{"formula": "In7Sb3Te6", "sg": "C2", "case": "wavelength: 850, thickness: 800, diameter: 10, bias: 2.8, gap: HSE06, bands: hse06", "xc": "HSE06, with r2SCAN's spin-orbit correction", "theoretical band gap energy E_g of the photodiode material [eV]": 0.83}
{"formula": "orthorhombic Ca2Ga2O5", "sg": "Pbca", "xc": "HSE06, with r2SCAN's spin-orbit correction", "theoretical band gap energy E_g of the photodiode material [eV]": 4.91}